Computed values

GGA-PBEsol gives Cd3HgS6Zn2 (space group P3m1) a unit cell volume (Z = 1) of 274.6 Å³.
r²SCAN+rVV10 predicts that alpha-B2O3 has a unit cell volume of 133.2 Å³ and a number of atoms in the cell of 15.
GGA-PBEsol gives δ-WN (space group P-6m2) a volume of the unit cell of 20.20 Å³ and a number of formula units Z of 1.
r²SCAN+rVV10 predicts that SeSn (space group P63mc) has a unit-cell volume of 230.1 Å³ and a number of atoms in the cell of 8.
SevenNet-0 (machine-learned potential) gives Sc3TeSe (space group P21/m) a volume of the unit cell (10 atoms) of 224.2 Å³.
GGA-PBE predicts that CeGeTi (space group P4/nmm) has a volume of the unit cell of 131.8 Å³, a number of formula units Z of 2 and a volume per atom of 21.96 Å³.
r²SCAN+rVV10 gives In3S5Tl (space group C2/m) a unit cell volume (36 atoms) of 853.2 Å³.
DFT-LDA predicts that AlBa2Zn2 (space group C2/m) has a conventional cell volume of 266.7 Å³ and a number of atoms in the cell of 10.
vdW-DF-cx gives InGaSb2 (space group R-3m) a volume of the unit cell (hexagonal axes) of 314.2 Å³ and a number of formula units Z of 3.
DFT-LDA predicts that Al3N7Sc3Y (space group R3m) has a volume of the conventional unit cell (hexagonal axes) of 424.7 Å³ and a number of formula units Z of 3.
GGA-PBEsol predicts that LaC8 (space group P6/mmm) has a conventional cell volume (Z = 1) of 100.5 Å³.
GGA-PBEsol predicts that Ba2GeMg6Si2 (space group Ima2) has a conventional cell volume of 1115 Å³ and a number of formula units Z of 4.